DFT results

BaMnPZn (space group P4/nmm) was studied in r²SCAN+rVV10, where its formation energy equals -0.65 eV per atom.
ordered Ge0.375Si0.625 (space group I-42m) was studied in LDA (remark: doubtful: it includes the strain energy of another functional's geometry), where its formation energy equals 0.02 eV per atom.
Within HSE06, GaAl3As2P2 (space group P3m1) is found to have a formation energy of -0.62 eV per atom.
MoRh4 (space group I4/mmm) was studied in PBEsol+D3(BJ)-ATM, where its formation energy equals -0.09 eV per atom.
Within HSE06, Br4CaInTl (space group Cm) is found to have a formation energy of -1.47 eV per atom.
HfMoZr (space group I4mm) was studied in MACE-MPA-0 (machine-learned potential), where its formation energy equals 0.00 eV per atom.
Within r2SCAN, BeBi2Ti4 (space group I4/mcm) is found to have a formation energy of -0.28 eV per atom.
BaCs2O4Si (space group Cmce) was studied in r2SCAN, where its formation energy equals -2.63 eV per atom.
PtSc2S4 (space group P-1) was studied in r²SCAN+rVV10, where its formation energy equals -1.60 eV per atom.
Sc5Sn3 (space group P63/mcm) was studied in RPBE, where its formation energy equals -0.65 eV per atom.
Within r²SCAN+rVV10, Ag3Cl8HgK3 (space group R-3m) is found to have a formation energy of -1.33 eV per atom.
Within r²SCAN+rVV10, Cs3Sb2Br9 (space group P-3m1) is found to have a formation energy of -1.35 eV per atom.
Na2FeS2 (space group Ibam) was studied in r2SCAN, where its formation energy equals -1.06 eV per atom.
Within r2SCAN, AsCrS (space group Pca21) is found to have a formation energy of -0.62 eV per atom.
Within r2SCAN, Ga2Rh (space group Pnma) is found to have a formation energy of -0.58 eV per atom.
Mg2Pt3Zr (space group P-3m1) was studied in r2SCAN, where its formation energy equals -0.97 eV per atom.
MnFe2Pd3Ni3 (space group R32) was studied in MACE-MPA-0 (machine-learned potential), where its formation energy equals 0.01 eV per atom.
CoPV (space group Pnma) was studied in r2SCAN, where its formation energy equals -0.84 eV per atom.
Within r²SCAN+rVV10, CLa (space group C2/m) is found to have a formation energy of -0.28 eV per atom.
Within r2SCAN, BeGeLa2O6 (space group C2) is found to have a formation energy of -3.02 eV per atom.
SrN2 (space group I4/mmm) was studied in r2SCAN, where its formation energy equals -0.65 eV per atom.
ordered ZrPdCuIn0.5Ga0.5 (space group P-4m2) was studied in r2SCAN, where its formation energy equals -0.54 eV per atom.
cubic Li2S was studied in PBE, where its formation energy equals -1.35 eV per atom. Experiment gives Li2S (Fm-3m) a formation enthalpy of -441.4 kJ/mol (298.15 K).
Within r2SCAN, Cu2NaNbS4 (space group Ama2) is found to have a formation energy of -0.89 eV per atom.